crystal, space group, case, functional, result
Pnma tin sesquisulfide (101)/P-4m2 Ga2AsP(100) [zincblende (110)] interface, -, -, r2SCAN+rVV10 with HSE06 band edges, valence offset (film less substrate) -0.28 eV; conduction offset (film less substrate) -0.82 eV
cubic Rb2SnBr6, -, at the r2SCAN+rVV10 geometry, HISS, calculated band gap 2.68 eV
Mn2GaGe, I4mm, -, r2SCAN meta-GGA, "electrons per atom (filled shells, Mn 3d) 5.7; band centre from the Fermi level (filled shells, Mn 3d) -3.11 eV; electrons per atom (filled shells, Ga 4s) 1.2; band centre from the Fermi level (filled shells, Ga 4s) -6.72 eV; electrons per atom (filled shells, Ga 4p) 2.3; band centre from the Fermi level (filled shells, Ga 4p) -3.64 eV"
double perovskite La2MgTiO6, -, -, r2SCAN meta-GGA, highest phonon frequency 712 cm-1; mean phonon frequency 330 cm-1; Debye temperature of the mean phonon frequency 633 K; widest phonon gap 30 cm-1; zero point energy 61.4 meV/atom; isochoric specific heat at 298 K 0.443 J/(g K)